[B3PW91] cubic TaCoCuAl (space group F-43m): unit cell volume = 211.7 Å³, number of formula units Z = 4
[SCAN] InGaTe2 (space group P4/mmm): unit cell volume = 110.6 Å³, number of atoms in the cell = 4, volume per atom = 27.64 Å³
[optB88-vdW] orthorhombic AtCl3 (space group Cmc21): unit cell volume = 499.0 Å³, number of atoms in the cell = 16
[PBE] BiTaO4 (space group P-4m2): unit cell volume = 76.61 Å³, number of atoms in the cell = 6, volume per atom = 12.77 Å³